Simulation summary

Within r2SCAN meta-GGA, AgAlSeS in Cc is found to have a net magnetisation per formula unit of 0.00 μB.
Within r²SCAN+U, LiFeVO4 in Cmcm is found to have a total spin moment of 0.00 μB/formula unit.
Within r²SCAN+rVV10, Mg4Ni5Sb4 in R3m is found to have a net magnetic moment of 0.00 μB/formula unit.
Within GGA-PBE, CeCoAl in Cmcm is found to have a net moment per formula unit of 0.00 μB.